First-principles data

* monoclinic Cu$_2$Mg(PO$_4$)$_2$ (space group C2, No. 5): r²SCAN+U mean Bader charge (Cu) 1.32 e, mean Bader charge (Mg) 1.78 e, mean Bader charge (P) 3.87 e, mean Bader charge (O) -1.52 e
* orthorhombic BaAg$_2$Nb$_2$O$_7$ (space group Imm2, No. 44): r²SCAN mean Bader charge (Ag) 0.64 e, mean Bader charge (Ba) 1.58 e, mean Bader charge (Nb) 2.85 e, mean Bader charge (O) -1.22 e
* cubic PaBe$_{13}$ (space group Fm-3c, No. 226): r²SCAN mean Bader charge (Pa) 1.39 e, mean Bader charge (Be) -0.11 e
* orthorhombic MoBr$_4$ (space group Cmc2$_1$, No. 36): r²SCAN+U+rVV10 mean Bader charge (Mo) 1.65 e, mean Bader charge (Br) -0.41 e
* cubic Mg$_2$NbIr (space group F-43m, No. 216): r²SCAN mean Bader charge (Mg) 1.54 e, mean Bader charge (Nb) 0.56 e, mean Bader charge (Ir) -3.63 e
* orthorhombic LaTiSbO$_6$ (space group Pna2$_1$, No. 33): r²SCAN mean Bader charge (La) 2.24 e, mean Bader charge (Ti) 2.36 e, mean Bader charge (Sb) 3.09 e, mean Bader charge (O) -1.28 e
* HfTi4S8 (space group R-3m): r²SCAN mean Bader charge (Hf) 2.14 e, mean Bader charge (Ti) 1.74 e, mean Bader charge (S) -1.14 e
* CoNi12Rh3 (space group P4/mmm): r²SCAN mean Bader charge (Co) 0.23 e, mean Bader charge (Ni) 0.06 e, mean Bader charge (Rh) -0.33 e